AgMgCa4 in #123 was studied in AM05, where its unit-cell volume equals 192.1 Å³ and its number of formula units Z equals 1.
MoWV2Zr2 in #12 was studied in PBE, where its unit-cell volume equals 210.4 Å³ and its number of formula units Z equals 2.